Ni2MnCl6 (space group Pnnm) by r2SCAN+U+rVV10 → volume of the conventional unit cell 358.7 Å³, number of atoms in the cell 18